Calculated properties

CuSe2Br6 (P-1) by r²SCAN+rVV10 shifted to the HSE06 gap → calculated optical absorption onset relative to E_g 0.12 eV, threshold energy for direct absorption of 10 per micrometer 1.57 eV, η_max of an ideal 0.5 μm thick solar cell (direct transitions only) 23.4 %